Calculated properties

Formula	Space group	Functional	Result
Cu2MgSiTeSe3	Cm	r2SCAN meta-GGA	bulk over shear modulus 2.46; longitudinal sound speed 4.44 km/s; transverse sound speed 2.28 km/s; mean sound speed 2.55 km/s; Debye temperature 266 K; minimum lattice thermal conductivity 0.61 W/(m K)
SrPt3O4	Pm-3n	r2SCAN meta-GGA	permittivity at 633 nm (ε1) 2.3; permittivity at 633 nm (ε2) 12
Sc2Ru2Al	#71	r2SCAN meta-GGA	interband ε2 (3 eV) 16; interband ε2 (5 eV) 8.4
YZnGe	#194	r2SCAN meta-GGA	interband ε2 (0.5 eV) 0.46; interband ε2 (0.75 eV) 4.1; interband ε2 (1 eV) 25; interband ε2 (1.25 eV) 28; interband ε2 (1.5 eV) 23; interband ε2 (2 eV) 24